DFT results

monoclinic BeTlBr3 [#12] | DFT-HSE06 | conventional cell volume (20 atoms) 643.3 Å³
monoclinic NiBi6Br [#8] | DFT-r2SCAN | unit-cell volume 1048 Å³ | number of formula units Z 4 | volume per atom 32.74 Å³
monoclinic Ag5MgBeAl5Te12 [#5] | HSEsol | unit cell volume 1404 Å³ | number of atoms in the cell 48
monoclinic C2H2N6O4 [#14] | BEEF-vdW | volume of the unit cell (Z = 4) 679.1 Å³ | volume per atom 12.13 Å³
rhombohedral RbLuS2 [#166] | DFT-r2SCAN | unit-cell volume (hexagonal axes, Z = 3) 313.6 Å³ | volume per atom 26.13 Å³
In5P4As [Imm2] | DFT (LDA) | unit cell volume 508.4 Å³ | number of formula units Z 2
orthorhombic Fe2SnGe [#71] | DFT-PBEsol | cell volume V (8 atoms) 105.8 Å³
Ni2FeO4 [Fd-3m] | r²SCAN+U | conventional cell volume 563.4 Å³ | number of formula units Z 8 | volume per atom 10.06 Å³
rhombohedral In2S [#166] | DFT (LDA) | unit-cell volume (hexagonal axes) 421.7 Å³ | number of formula units Z 6
ZnGa2O4 spinel | DFT-HSE06 | conventional cell volume (Z = 8) 579.0 Å³ | volume per atom 10.34 Å³
trigonal TaNb3Mo2C3 [#156] | DFT-r2SCAN | cell volume V 121.4 Å³ | number of formula units Z 1
orthorhombic Cs2CuSb [#63] | r²SCAN+rVV10 | unit cell volume 624.3 Å³ | number of formula units Z 4